formula & space group & method & current-weighted carrier mean free path ℓ (300 K) [nm] & current spin polarization (majority spin positive) [%] \\
\hline
WMn2B4 & Immm & PBEsol & 15 & 38 \\
FePd2 & I4/mmm & PBEsol & 75 & 87 \\